Simulation summary

Calculations on Pb3STeSe (C2/m) with LDA yield a unit cell volume of 666.1 Å³ and a number of atoms in the cell of 24.
With r2SCAN, we obtain for Ca3AuIn3Ge2 (P-62m) a unit cell volume (9 atoms) of 211.7 Å³.
Calculations on Se2 Te1 (P3̄m1, #164) with rev-vdW-DF2 yield a unit cell volume (3 atoms) of 80.85 Å³ and a volume per atom of 26.95 Å³.
Calculations on Be1 Mg1 Se2 (P4̄m2, #115) with PBEsol yield a unit cell volume of 84.72 Å³, a number of atoms in the cell of 4 and a volume per atom of 21.18 Å³.
Calculations on Ag3 F3 O3 Te1 (R3, #146) with r2SCAN yield a unit cell volume (hexagonal axes) of 424.9 Å³, a number of atoms in the cell of 30 and a volume per atom of 14.16 Å³.
With PBEsol, we obtain for YSc4Al2N7 (Cm) a unit cell volume (Z = 2) of 306.1 Å³.
Calculations on Al1 Li1 Sc1 Sn1 (Pmmm, #47) with r2SCAN yield a unit cell volume of 76.22 Å³ and a number of atoms in the cell of 4.
Calculations on Ba1 F8 Y2 (C2/m, #12) with r2SCAN yield a unit cell volume (22 atoms) of 308.0 Å³.